r2SCAN meta-GGA predicts that the SrAl4 (101) surface (I4/mmm) (outermost layer half a layer of Sr, subsurface Al) has a direction-averaged surface stress (tensile positive) of 0.6 N/m.
HISS gives Sc2S2Te (Immm) a calculated Eg^dir of 2.578 eV.
r2SCAN+rVV10 gives TaRhSe4 (Pmn21) an average QTAIM charge of Rh of 0.19 e, an average QTAIM charge of Ta of 1.86 e and an average QTAIM charge of Se of -0.51 e.
r2SCAN meta-GGA gives La2ScAu3Ga4 (P-4m2) (remark: metallic, and in good metals electrons carry most of the heat) a B/G ratio of 2.61, a longitudinal speed of sound of 3.88 km/s, a S-wave velocity VS of 1.95 km/s, an average sound velocity of 2.19 km/s, a Debye temperature (ΘD) of 235 K and a κ_min of 0.56 W/(m·K).
r2SCAN meta-GGA gives CaZnAsF (P4/nmm) a 11 component of the elastic stiffness tensor in Voigt notation of 152 GPa, a 12 component of the elastic stiffness tensor in Voigt notation of 22.7 GPa, a 13 component of the elastic stiffness tensor in Voigt notation of 38.7 GPa, a 33 component of the elastic stiffness tensor in Voigt notation of 97.0 GPa, a 44 component of the elastic stiffness tensor in Voigt notation of 30.1 GPa and a 66 component of the elastic stiffness tensor in Voigt notation of 22.2 GPa.
r2SCAN+rVV10 and r2SCAN predicts that CaB3O3(OH)5·H2O (P-1) has a frequency of the most intense IR-active phonon of 3483 cm⁻¹, an IR intensity of the most intense mode of 3287 km/mol, a summed IR intensity ΣI_IR of 18513 km/mol and a maximum polar-mode LO frequency ωLO of 3749 cm⁻¹.
r2SCAN meta-GGA gives Co3NiSi8 (Pm-3m) (at 600 K) a median free path ℓ of the phonons that carry heat of 14 nm, a median speed of heat-carrying phonons of 4.0 km/s and a median lifetime of heat-carrying phonons of 3.3 ps.
r2SCAN meta-GGA gives Mg2ScPN4 (Pmn21) a B/G ratio of 2.09, a longitudinal speed of sound of 8.88 km/s, a S-wave velocity VS of 4.80 km/s, an average sound velocity of 5.35 km/s, a Debye temperature (ΘD) of 702 K and a κ_min of 2.0 W/(m·K).
r2SCAN+rVV10 with HSE06 band edges predicts that Pnnm PtO2 (010) on top of F-43m GaP (110) has a valence band discontinuity ΔEv (positive if higher in the film) of -0.49 eV and a conduction band discontinuity ΔEc (positive if higher in the film) of -0.59 eV.
r2SCAN meta-GGA gives Li4Be3(PO4)3I (P-43n) a ∂Eg/∂p of 72.3 meV/GPa, a calculated ∂Eg/∂(ln V) of -5.38 eV, a calculated V(∂Eg^dir/∂V) of -5.38 eV and a B of 74.4 GPa.
r2SCAN+rVV10 predicts that ZnGa2SiS6 (C2) has a volumetric mass density of 3.35 g/cm3, a ΔE vs. competing phases of 13 meV/atom and a cohesion energy of 3.94 eV atom⁻¹.
r2SCAN+U+rVV10 gives MnNp2Cl8 (C2/m) a number of 3d electrons per manganese atom in filled states of 5.2, a barycentre of the filled part of the Mn 3d band referenced to the valence band edge Ev of -4.18 eV, a number of 6d electrons per neptunium atom in filled states of 1.7, a number of 5f electrons per neptunium atom in filled states of 4.2, a barycentre of the filled part of the Np 5f band referenced to the valence band edge Ev of -0.32 eV and a number of 3p electrons per chlorine atom in filled states of 5.4.
r2SCAN meta-GGA predicts that a Pt2Si contact on Si (110), with Te segregated at the interface has an interfacial energy γ of 0.65 J/m^2.
r2SCAN+rVV10 predicts that TlI-type SnS (-1.6% uniaxial strain along [010]) has a distance from Sn to its farthest first-shell neighbor of 2.895 Å and a mean lateral strain ε_lat of 0.159 %.
DFT (PBEsol) predicts that beta-WB (Cmcm) has a net spin moment of 0.0 μ_B/atom.
r2SCAN meta-GGA predicts that BaNiAs2 (Fmm2) has a DOS at the Fermi level of 0.50 per eV per atom.